Mn₃Ag₆Cl₁₄ [P3, no. 143] / r2SCAN+U / volume of the conventional unit cell 553.4 Å³ / number of formula units Z 1 / volume per atom 24.06 Å³
W2As3 [C2/m] / PET-OMAD-S (machine-learned potential) / volume of the conventional unit cell (Z = 4) 342.6 Å³
SrGe₂Sb₂ [R-3m, no. 166] / MACE-MPA-0 (machine-learned potential) / volume of the conventional unit cell (hexagonal axes) 441.0 Å³ / number of formula units Z 3
GaZnMg [P6₃/mmc, no. 194] / r2SCAN+SOC / volume of the conventional unit cell 104.3 Å³ / number of atoms in the cell 6
InSc₃Li₄Te₈ [C2/m, no. 12] / DFT-PBEsol / volume of the conventional unit cell (Z = 2) 800.9 Å³ / volume per atom 25.03 Å³
AlLaTeO₆ [P-6c2, no. 188] / DFT-HSE06 / volume of the conventional unit cell 231.5 Å³ / number of formula units Z 2 / volume per atom 12.86 Å³
Al₅AsSb₄ [R3m, no. 160] / DFT-r2SCAN / volume of the conventional unit cell (hexagonal axes) 845.6 Å³ / number of atoms in the cell 30
YPd2Si2 [I4/mmm] / DFT-PBEsol / volume of the conventional unit cell (Z = 2) 166.3 Å³ / volume per atom 16.63 Å³